DFT results

r²SCAN run on Rh4Si3As (Pm) finished: absorption of a small sphere in water (400 to 700 nm) = 8.6 μm²/μm³, absorption of a small sphere in water (700 to 1350 nm) = 4.3 μm²/μm³
r2SCAN+rVV10 run on orthorhombic Nb₃I₆F(130) slab (No. 64) finished: surface energy = 0.18 J/m²
r²SCAN run on tetragonal Zr₃Ag₂ (No. 139) finished: field gradient Vzz (Ag) = -5.26 ×10²¹ V/m², field gradient's asymmetry (Ag) = 0.02
HSE06 run on hexagonal aluminum monoxycarbide (Al₂CO) (No. 186) finished: calculated least direct gap = 2.49 eV
r²SCAN run on tetragonal MnAuAl₂ (No. 123) (remark: metallic, and in good metals electrons carry most of the heat) finished: bulk over shear modulus = 1.97, longitudinal sound speed = 4.87 km/s, transverse sound speed = 2.68 km/s, mean sound speed = 2.98 km/s, Debye temperature = 361 K, minimum lattice thermal conductivity = 0.94 W/(m K)
r²SCAN run on tetragonal La₂Ni₂Zn (No. 127) finished: colour CIELAB (L*) = 82, colour CIELAB (a*) = -1, colour CIELAB (b*) = 1, colour CIELAB (C*) = 1
r2SCAN+rVV10 run on Ba2La2Se5 (Cmce), (100) surface, ending in Ba over 2 Se finished: tensile surface stress averaged over directions = 0.5 N/m
r²SCAN run on tetragonal calcium metagermanate (CaGeO₃) (No. 88) finished: electronic permittivity = 3.42, ionic permittivity = 6.82, refractive index = 1.85, birefringence = 0.001, reflectance below the gap = 0.089, electronic polarisability = 6.46 Å³ per formula unit
r²SCAN run on Ag3AsS4 (Pmn21) (remark: signs depend on the cell's orientation) finished: electrons' part of the Pockels coefficient (r33) = 4.20 pm/V, electrons' part of the Pockels coefficient (r23) = -2.44 pm/V, electrons' part of the Pockels coefficient (r42) = -2.38 pm/V, electrons' part of the Pockels coefficient (r13) = -0.69 pm/V, electrons' part of the Pockels coefficient (r51) = -0.66 pm/V
r2SCAN+rVV10 run on monoclinic RbTlNpTe₃ (No. 11) finished: electrons per atom (filled shells, Np 5f) = 4.1, band centre from the Fermi level (filled shells, Np 5f) = -0.84 eV, electrons per atom (filled shells, Te 5s) = 1.7, band centre from the Fermi level (filled shells, Te 5s) = -10.41 eV, electrons per atom (filled shells, Te 5p) = 4.4, band centre from the Fermi level (filled shells, Te 5p) = -1.92 eV
r2SCAN+SOC run on rhombohedral BeCd₃SeTe₃ (No. 160) (remark: doubtful: it includes the strain energy of another functional's geometry) finished: energy of formation = -0.46 eV per atom
r²SCAN run on orthorhombic Ag₅In₃ (No. 65) finished: interband ε2 (3 eV) = 6.0, interband ε2 (5 eV) = 3.0